Calculated properties

At the DFT-r2SCAN level, Ba3CaRhO6 (R-3c, #167) shows an rms atomic displacement of barium per Cartesian direction at 0 K of 0.036 Å, an rms atomic displacement of calcium per Cartesian direction at 0 K of 0.045 Å, an rms atomic displacement of rhodium per Cartesian direction at 0 K of 0.031 Å and an rms atomic displacement of oxygen per Cartesian direction at 0 K of 0.059 Å. According to DFT-r2SCAN, AlSnSbO6 (P-31c, #163) has an rms atomic displacement of aluminum per Cartesian direction at 0 K of 0.042 Å, an rms atomic displacement of tin per Cartesian direction at 0 K of 0.029 Å, an rms atomic displacement of antimony per Cartesian direction at 0 K of 0.027 Å and an rms atomic displacement of oxygen per Cartesian direction at 0 K of 0.050 Å. According to r2SCAN+U, Sr2MnO3F (P4/nmm, #129) has an rms atomic displacement of strontium per Cartesian direction at 0 K of 0.039 Å, an rms atomic displacement of manganese per Cartesian direction at 0 K of 0.036 Å, an rms atomic displacement of oxygen per Cartesian direction at 0 K of 0.059 Å and an rms atomic displacement of fluorine per Cartesian direction at 0 K of 0.076 Å. At the r2SCAN+U+rVV10 level, VOCl (Pmmn) shows an rms atomic displacement of vanadium per Cartesian direction at 0 K of 0.040 Å, an rms atomic displacement of oxygen per Cartesian direction at 0 K of 0.053 Å and an rms atomic displacement of chlorine per Cartesian direction at 0 K of 0.058 Å.